First-principles data

[DFT (r2SCAN)] Ga1 Li4 O6 Ru1 (C2): formation energy per atom = -1.93 eV/atom
[DFT (r2SCAN)] Au1 Nd1 Pb1 (P63/mmc): volume-normalized absorption cross section of a small nanosphere in water (400–700 nm) = 16 μm²/μm³, volume-normalized absorption cross section of a small nanosphere in water (700–1350 nm) = 5.0 μm²/μm³
[DFT (r2SCAN)] CrPd9Al2 (P4/mmm): average QTAIM charge of Cr = 1.03 e, average QTAIM charge of Pd = -0.50 e, average QTAIM charge of Al = 1.74 e
[DFT (r2SCAN)] N1 Ni2 Ru1 Zn1 (P4/mmm): magnitude of C_Q(Ru) = 7.75 MHz, highest-frequency Ru NQR line = 2.33 MHz, zinc electric field gradient (V_zz) = 4.05 ×10²¹ V/m², zinc electric field gradient (EFG) asymmetry parameter = 0.00, magnitude of C_Q(Zn) = 12.0 MHz, highest-frequency Zn NQR line = 3.59 MHz